monoclinic LiMg₂F₅ [P2₁/m] by r2SCAN → conventional cell volume 178.7 Å³, number of atoms in the cell 16, volume per atom 11.17 Å³
MgHfGa6 [P4/mmm] by N12 → conventional cell volume (8 atoms) 133.3 Å³
trigonal Hg₃SeTe₂ [P3m1] by MACE-MPA-0 (machine-learned potential) → conventional cell volume (6 atoms) 210.6 Å³, volume per atom 35.10 Å³
KTaF6 [Cmcm] by PBE → conventional cell volume (32 atoms) 882.2 Å³, volume per atom 27.57 Å³